First-principles data

β-cristobalite-type GeO2 [I-42d] by G₀W₀@r²SCAN, with spin-orbit coupling where it matters, averaged at 300 K, over all directions → ⟨mh*⟩ (G₀W₀) 4.94 m_e
rhombohedral LaAlO3 [R-3c] by G₀W₀@r²SCAN, with spin-orbit coupling where it matters, averaged at 300 K, over all directions → ⟨mh*⟩ (G₀W₀) 1.67 m_e